First-principles data

bct In; RPBE; lattice constant a: 3.386 Å; lattice constant c: 5.022 Å; vs observed: a = 3.25, c = 4.95 Å (tetragonal)
GeTeCl2 (space group Pnna); r2SCAN+rVV10; field gradient Vzz (Cl): 23.9 ×10²¹ V/m²; field gradient's asymmetry (Cl): 0.09; quadrupole coupling size (Cl): 47.2 MHz; highest NQR line (Cl): 23.6 MHz